First-principles data

According to r²SCAN+U, copper metavanadate in No. 2 has a unit cell volume (Z = 1) of 110.6 Å³ and a volume per atom of 12.29 Å³.
At the r²SCAN+rVV10 level, RbCuTe in No. 194 shows a unit cell volume of 181.3 Å³ and a number of formula units Z of 2.
According to hybrid DFT (HSE06), CaY<sub>2</sub>Zn<sub>2</sub>Au in No. 107 has a unit cell volume of 570.3 Å³, a number of atoms in the cell of 24 and a volume per atom of 23.76 Å³.
According to DFT (r2SCAN), Bi<sub>4</sub>Ir<sub>2</sub>O<sub>11</sub> in No. 2 has a unit cell volume (Z = 2) of 472.9 Å³.